DFT results

r2SCAN predicts that the (130) surface plane of Ga2CuSr3 in C2/c, No. 15 has a surface energy per unit area of 0.6 J m-2.

r2SCAN+rVV10 predicts that the (110) surface of Mg2ZnSe2S in Cmc21 has a surface energy per unit area of 0.6 J m-2.

r2SCAN+rVV10 predicts that the (10-14) surface plane of TaLiN2 in R-3m, No. 166 has a surface energy per unit area of 1.3 J m-2.

r2SCAN gives the (211) surface plane of Al31Si in Pm-3m, No. 221 a surface energy per unit area of 1.0 J m-2.

r2SCAN+rVV10 gives the (101) surface plane of Cd3Se2S in Cc, No. 9 a surface energy per unit area of 0.5 J m-2.

r2SCAN gives the (011) surface plane of SrBa2As2 in P2_1/c, No. 14 a surface energy per unit area of 0.4 J m-2.

r2SCAN+rVV10 gives the (10-1) surface plane of Ga7Ni4La3 in C2/m, No. 12 (spin polarization neglected) a surface energy per unit area of 1.2 J m-2.

r2SCAN+rVV10 gives the (221) surface plane of HgCu2GeTe3S in Cm, No. 8 a surface energy per unit area of 0.5 J m-2.

r2SCAN gives the (331) surface plane of cubic hafnium(IV) oxide (O-terminated, with Hf beneath) a surface energy per unit area of 1.3 J m-2.

r2SCAN predicts that the (221) surface plane of Ga6Sr5O14 in Cmc2_1, No. 36 has a surface energy per unit area of 1.1 J m-2.

r2SCAN gives the (11-20) surface plane of OsBaF6 in R-3, No. 148 (7.5 Å thick) a surface energy per unit area of 0.3 J m-2.

r2SCAN predicts that the (010) surface plane of Sc5SbS4 in Immm, No. 71 (Sc5SbS4-terminated, with Sc5SbS4 beneath) has a surface energy per unit area of 0.5 J m-2.

r2SCAN+rVV10 predicts that the (010) surface of SnGeTe2 in Pm has a surface energy per unit area of 0.4 J m-2.

r2SCAN predicts that the (101) surface plane of terbium orthothiophosphate (TbPS4) in I4_1/acd, No. 142 (terminated by 3 S, with Tb2S2 beneath) has a surface energy per unit area of 0.3 J m-2.

PBEsol predicts that the (010) surface of Y6AuSe5 in C2/m (12.1 Å film) has a surface energy per unit area of 1.0 J m-2.

r2SCAN+U gives the (111) surface plane of NiMg2O3 in C2/m, No. 12 (MgNiO2-terminated, with Mg2O2 beneath) a surface energy per unit area of 1.8 J m-2.

PET-OMat-S (machine-learned potential) gives the (001) surface plane of Sc3GeS2 in Immm, No. 71 (16.7 Å thick) a surface energy per unit area of 1.0 J m-2.

SOGGA gives the (10-10) surface plane of Sn3Pt2Sc3 in P-62m, No. 189 (6.4 Å thick) (remark: doubtful: it includes the strain energy of another functional's geometry) a surface energy per unit area of 1.7 J m-2.

HSE06 gives the (10-10) surface of KBiTe2 in R-3m (3.9 Å film) (remark: doubtful: it includes the strain energy of another functional's geometry) a surface energy per unit area of 0.3 J m-2.

PBEsol gives the (110) surface plane of PdIr4Nb5 in P4/mmm, No. 123 (4.0 Å thick) a surface energy per unit area of 2.8 J m-2.

r2SCAN gives the (100) surface plane of Zn9Mg2Ca in C2/m, No. 12 (4.2 Å thick) a surface energy per unit area of 1.0 J m-2.

r2SCAN predicts that the (110) surface plane of VAg2LiO4 in Pmn2_1, No. 31 has a surface energy per unit area of 0.4 J m-2.

r2SCAN gives the (10-10) surface of Ti2GaO in P63/mmc a surface energy per unit area of 1.4 J m-2.

WC predicts that the (100) surface plane of BiMg8 in I4/mmm, No. 139 (19.4 Å thick) (remark: doubtful: it includes the strain energy of another functional's geometry) has a surface energy per unit area of 0.8 J m-2.

r2SCAN predicts that the (011) surface plane of V2SiO5 in Fddd, No. 70 has a surface energy per unit area of 1.6 J m-2.

HISS+SOC predicts that the (100) surface plane of Al5P4Sb in I-4, No. 82 (8.8 Å thick) (remark: doubtful: it includes the strain energy of another functional's geometry) has a surface energy per unit area of 1.8 J m-2.

r2SCAN gives the (110) surface plane of uvarovite (Cr2Ca3Si3O12) a surface energy per unit area of 1.8 J m-2.

r2SCAN+rVV10 predicts that the (111) surface plane of PtTe4 in C2/m, No. 12 has a surface energy per unit area of 0.3 J m-2.

r2SCAN+rVV10 predicts that the (110) surface plane of stannite CZGeS (remark: may be polar) has a surface energy per unit area of 0.8 J m-2.

r2SCAN gives the (310) surface of Sc3CBi in Pm-3m a surface energy per unit area of 1.2 J m-2.

r2SCAN gives the (011) surface of CeV2O5 in Cmcm a surface energy per unit area of 0.8 J m-2.

r2SCAN gives the (101) surface plane of stannic selenide (SnSe2) in Pnma, No. 62 a surface energy per unit area of 0.1 J m-2.